When Mn4FeGa (space group C2/m) is calculated with r2SCAN, the ρ is 7.17 g/cc, the energy relative to the most stable decomposition products is 4 meV/atom, the cohesive energy is 3.51 eV per atom and the electronic density of states at the Fermi level N(E<sub>F</sub>) is 0.40 per eV per atom.
When PbHg4Se5 (space group I-4m2) is calculated with PBEsol, the ρ is 7.608 g/cc, the average distance from each atom to its closest neighbor is 2.687 angstrom, the lattice parameter along the a axis is 4.407 angstrom, the length of lattice vector c is 31.56 angstrom and the mean distance between the lead site and the 4 closest atoms is 2.923 angstrom.
When Hf-Si-O-N glass (cation ratio Hf:Si = 84:16, N/(N+O) = 0.33) is calculated with r2SCAN+rVV10 (remark: a learned potential made the glass), the mass density is 8.843 g/cc, the E-modulus is 152.096 GPa, the mean number of nearest neighbours around a cation is 5.739, the average bond length is 2.078 angstrom and the formation energy per atom (E<sub>form</sub>) is -2.896 eV per atom.
When cryolite-type F<sub>6</sub>Na<sub>3</sub>Ni is calculated with r2SCAN, the ρ is 3.34 g/cc and the cohesive energy is 3.93 eV per atom.
Experiment gives PdBi (P63/mmc) a density of 11.88 g/cm³ (sobolevskite, X-ray density). When PdBi (space group P63/mmc) is calculated with r2SCAN, the ρ is 11.55 g/cc, the energy relative to the most stable decomposition products is -47 meV/atom, the cohesive energy is 3.48 eV per atom and the electronic density of states at the Fermi level N(E<sub>F</sub>) is 0.42 per eV per atom.
We ran r2SCAN on Ge<sub>4</sub>Sc<sub>5</sub> (space group Pnma) and found that its ρ is 4.80 g/cc, its energy relative to the most stable decomposition products is -6 meV/atom, its cohesive energy is 4.89 eV per atom and its electronic density of states at the Fermi level N(E<sub>F</sub>) is 0.45 per eV per atom.
We ran r2SCAN+U on Mn<sub>2</sub>O<sub>6</sub>Zn (space group P-31m) and found that its ρ is 5.13 g/cc.
We ran r2SCAN on Ba<sub>5</sub>Sn<sub>2</sub> (space group C2/c) and found that its ρ is 4.60 g/cc.
When AuCuSb<sub>2</sub>Se<sub>4</sub> (space group I-4) is calculated with r2SCAN, the ρ is 5.951 g/cc, the average distance from each atom to its closest neighbor is 2.539 angstrom, the lattice parameter along the a axis is 6.014 angstrom, the length of lattice vector c is 12.65 angstrom and the mean distance between the antimony site and the 4 closest atoms is 2.793 angstrom.
We ran r2SCAN on ScTi3Mn8 (space group C2/m) and found that its ρ is 5.81 g/cc, its cohesive energy is 3.75 eV per atom and its electronic density of states at the Fermi level N(E<sub>F</sub>) is 0.71 per eV per atom.
When Ba<sub>2</sub>NiPdZn<sub>6</sub> (space group Fm-3m) is calculated with r2SCAN, the ρ is 6.23 g/cc.
When AsLaPd (space group P6<sub>3</sub>/mmc) is calculated with r2SCAN, the ρ is 7.90 g/cc, the energy relative to the most stable decomposition products is -51 meV/atom, the cohesive energy is 5.03 eV per atom and the electronic density of states at the Fermi level N(E<sub>F</sub>) is 0.11 per eV per atom.
When Si<sub>0.52</sub>Mg<sub>0.48</sub>O<sub>x</sub> glass is calculated with a learned potential, the mass density is 2.589 g/cc, the number density of atoms is 77.675 atoms/nm³ and the mean cation co-ordination number is 4.358.
We ran r2SCAN on Ag<sub>3</sub>HfO<sub>5</sub>Rh (space group P-31m) and found that its ρ is 8.10 g/cc, its energy relative to the most stable decomposition products is 51 meV/atom and its cohesive energy is 4.89 eV per atom.
We ran r2SCAN on CuSbOS (space group P4/nmm) and found that its ρ is 6.39 g/cc.
We ran r2SCAN+U on CuO<sub>7</sub>SrV<sub>2</sub> (space group Pnma) and found that its ρ is 4.14 g/cc and its energy relative to the most stable decomposition products is 8 meV/atom.